Formula	Space group	Method	Result
hexagonal Rb₂KMg₃H₉	P6₃/mmc	DFT-r2SCAN	cell volume V 418.5 Å³; number of formula units Z 2
Zr3Se5Te	R3	rev-vdW-DF2	cell volume (hexagonal axes, 27 atoms) 705.7 Å³; volume per atom 26.14 Å³